Calculated properties

We ran r2SCAN meta-GGA on BeCu2Se4Si in #121 and found that its elastic constant (C11) is 106 GPa, its elastic constant (C12) is 60.1 GPa, its elastic constant (C13) is 59.7 GPa, its elastic constant (C33) is 112 GPa, its elastic constant (C44) is 47.8 GPa and its elastic constant (C66) is 48.9 GPa.